Simulation summary

Task: estimate the r²SCAN+DMFT at 600 K with a fixed double counting result for rhombohedral Ti₂Ta₂NbC₅ (R3m).
Answer: spectral weight on magnetic ions normalised to the total at the poorer edge of the DMFT energy gap, assigned 0 if there is no gap or a broad band sets it 0.00 % and electronic heat capacity coefficient by DMFT 7.4 mJ/(mol K²)